DFT results

* monoclinic LiO (C2/m, no. 12), element: O: r2SCAN, harmonic, at constant volume harmonic heat capacity at 298 K by r2SCAN 2.32 k_B per atom; vs expt.: Li2O2 (P63/mmc): heat capacity = 70.6 J/(mol K) (298 K)